| formula | symmetry | system | functional | acoustic-phonon contribution to the hole resistivity, to the nearest 5% [%] | hole DOS effective mass from the HSE06 band structure [m₀] |
|---|---|---|---|---|---|
| WB2Se2S2 | P3m1 | carriers: holes | PBEsol, with HSE06's band energies | 35 | 1.04 |
| tetragonal LiMg2AlTe4 | I-4 | carriers: holes | PBEsol, with HSE06's band energies | 10 | 0.94 |